* K3LiSi4 [P213, no. 198]: r²SCAN+rVV10 total magnetic moment 0.00 μB/formula unit